{"formula": "IrMnAgO6", "sg": "P-31c", "xc": "DFT-r2SCAN", "states at the Fermi level [per eV per atom]": 0.26}
{"formula": "YbIrGe", "sg": "Pnma", "xc": "DFT-r2SCAN", "states at the Fermi level [per eV per atom]": 1.57}
{"formula": "ZrCoPt2", "sg": "P4/mmm", "xc": "DFT-r2SCAN", "states at the Fermi level [per eV per atom]": 0.26}
{"formula": "RuIrO4", "sg": "I41md", "xc": "DFT-r2SCAN", "states at the Fermi level [per eV per atom]": 0.23}
{"formula": "Ni2CaGe", "sg": "Pmmn", "xc": "DFT-r2SCAN", "states at the Fermi level [per eV per atom]": 0.43}
{"formula": "Ga3Ti5", "sg": "P63/mcm", "xc": "DFT-r2SCAN", "states at the Fermi level [per eV per atom]": 0.47}
{"formula": "V2CrRu", "sg": "P4/mmm", "xc": "DFT-r2SCAN", "states at the Fermi level [per eV per atom]": 0.52}
{"formula": "Zn2Tb", "sg": "Imma", "xc": "DFT-r2SCAN", "states at the Fermi level [per eV per atom]": 0.57}
{"formula": "Y2ZnAl3", "sg": "Fmmm", "xc": "DFT-r2SCAN", "states at the Fermi level [per eV per atom]": 0.44}
{"formula": "Ga3La3Ge", "sg": "Imm2", "xc": "DFT-r2SCAN", "states at the Fermi level [per eV per atom]": 0.61}
{"formula": "NiHfP", "sg": "P63/mmc", "xc": "DFT-r2SCAN", "states at the Fermi level [per eV per atom]": 0.50}
{"formula": "Al9Mg2Sr", "sg": "R-3m", "xc": "DFT-r2SCAN", "states at the Fermi level [per eV per atom]": 0.44}
{"formula": "Sc2YS3", "sg": "Immm", "xc": "DFT-r2SCAN", "states at the Fermi level [per eV per atom]": 0.49}
{"formula": "Ga12IrSc4", "sg": "Im-3m", "xc": "DFT-r2SCAN", "states at the Fermi level [per eV per atom]": 0.27}
{"formula": "Au2Ag5Ca4", "sg": "P2/m", "xc": "DFT-r2SCAN", "states at the Fermi level [per eV per atom]": 0.35}
{"formula": "MgPtCu4", "sg": "F-43m", "xc": "DFT-r2SCAN", "states at the Fermi level [per eV per atom]": 0.35}
{"formula": "Zn3Au12Cu", "sg": "P4/mmm", "xc": "DFT-r2SCAN", "states at the Fermi level [per eV per atom]": 0.31}
{"formula": "Al3Mn2Si2", "sg": "Cm", "xc": "DFT-r2SCAN", "states at the Fermi level [per eV per atom]": 0.28}
{"formula": "InZn3Pd2", "sg": "P6/mmm", "xc": "DFT-r2SCAN", "states at the Fermi level [per eV per atom]": 0.36}
{"formula": "Zr3Ni3Zn", "sg": "Cmcm", "xc": "DFT-r2SCAN", "states at the Fermi level [per eV per atom]": 0.93}
{"formula": "ZnRh3Y4", "sg": "Pmmm", "xc": "DFT-r2SCAN", "states at the Fermi level [per eV per atom]": 0.47}
{"formula": "Ni3Ba4C5", "sg": "C2/m", "xc": "DFT-r2SCAN", "states at the Fermi level [per eV per atom]": 0.30}
{"formula": "Cu6PtPd3", "sg": "P21/m", "xc": "DFT-r2SCAN", "states at the Fermi level [per eV per atom]": 0.24}
{"formula": "Cu4Pt4Ni5", "sg": "I4/m", "xc": "DFT-r2SCAN", "states at the Fermi level [per eV per atom]": 0.88}